First-principles data

zinc dichloride in P4₂/nmc | r2SCAN meta-GGA | unit cell volume 149.9 Å³ | number of formula units Z 2
H₄NiO₂F₂ in C2/m | rev-vdW-DF2 | unit cell volume 145.2 Å³ | number of formula units Z 2
cubic perovskite NaMoO₃ | r2SCAN+U | unit cell volume 58.25 Å³ | number of formula units Z 1 | volume per atom 11.65 Å³
PrNiSi₂ in Cmcm | DFT (PBEsol) | unit cell volume 272.6 Å³ | number of formula units Z 4
iron(III) selenite in P6₃/m | LAK | unit cell volume (Z = 2) 404.3 Å³
TiWCo₉Cu in R3m | DFT (PBEsol) | unit cell volume (hexagonal axes) 398.4 Å³ | number of formula units Z 3
MnPtNi₆ in Pmm2 | DFT (PBEsol) | unit cell volume 90.38 Å³ | number of formula units Z 1
Nd₃Ga₃Ge₂O₁₀S₃ in P6̄2c | RPBE | unit cell volume 687.5 Å³ | number of formula units Z 2
Lu6Os6Ga16Si in R3m | r2SCAN meta-GGA | unit cell volume (hexagonal axes, 87 atoms) 1502 Å³
Ag3RuCl6 in P2/m | r2SCAN+rVV10 | unit cell volume (Z = 8) 1675 Å³ | volume per atom 20.94 Å³
TiCo₂Al in P4/mmm | MACE-MPA-0 (machine-learned potential) | unit cell volume 49.81 Å³ | number of atoms in the cell 4
K₄ZnCdPbSn in Cm | r2SCAN meta-GGA | unit cell volume 587.8 Å³ | number of atoms in the cell 16
Rb₅Ba₂O in I4̄m2 | r2SCAN+rVV10 | unit cell volume (16 atoms) 1111 Å³
AlGe2TaO6 in Fm-3m | DFT (PBEsol) | unit cell volume (Z = 4) 448.4 Å³
Nb6CN5 in P2/m | r2SCAN meta-GGA | unit cell volume (12 atoms) 130.1 Å³ | volume per atom 10.84 Å³
Hf₂N₂O in C2/c | SevenNet-0 (machine-learned potential) | unit cell volume 253.0 Å³ | number of formula units Z 4
Gd₂PdAuSe₅ in C2/m | r2SCAN+rVV10 | unit cell volume 981.7 Å³ | number of formula units Z 4 | volume per atom 27.27 Å³
HfWVC₃ in P3m1 | PET-OMAD-S (machine-learned potential) | unit cell volume 62.07 Å³ | number of formula units Z 1
V8Nb in I4/mmm | MACE-MPA-0 (machine-learned potential) | unit cell volume 249.8 Å³ | number of formula units Z 2
Pb₃NiO₄ in R3̄c | r2SCAN meta-GGA | unit cell volume (hexagonal axes) 774.1 Å³ | number of formula units Z 6 | volume per atom 16.13 Å³
Sr₄Ru₂CoNiSi₄ in P1 | MACE-MPA-0 (machine-learned potential) | unit cell volume (Z = 2) 573.5 Å³ | volume per atom 23.90 Å³
Sn₅GeSi₂ in Cm | GFN1-xTB (tight binding) | unit cell volume 465.9 Å³ | number of formula units Z 2
RbBa4Nb11O22 in P4/mmm | r2SCAN meta-GGA | unit cell volume 539.2 Å³ | number of formula units Z 1 | volume per atom 14.19 Å³
MoCu12 in Im-3 | PET-OMat-S (machine-learned potential) | unit cell volume (26 atoms) 332.3 Å³
Sc4AuCu2Ga in R-3m | HSEsol | unit cell volume (hexagonal axes, 24 atoms) 426.9 Å³ | volume per atom 17.79 Å³
Th₃AsSe₂ in C2/c | r2SCAN+rVV10 | unit cell volume 631.0 Å³ | number of formula units Z 4
Li₄CrW₂SbO₁₂ in P1 | r2SCAN+U | unit cell volume (20 atoms) 199.6 Å³
Mo₃WSe₆S₂ in Cm | r2SCAN+D3(BJ) | unit cell volume 476.5 Å³ | number of formula units Z 2
La₂NiTiO₆ in Fm3̄m | SevenNet-0 (machine-learned potential) | unit cell volume (Z = 4) 488.0 Å³
SrIn₂ZrN₄ in P3₁21 | r2SCAN meta-GGA | unit cell volume 395.3 Å³ | number of atoms in the cell 24
Pb₂SnTiO₆ in I4mm | MACE-MPA-0 (machine-learned potential) | unit cell volume (Z = 2) 298.5 Å³
W₄SeS₇ in R3m | PBE+D3(BJ) | unit cell volume (hexagonal axes) 637.5 Å³ | number of formula units Z 3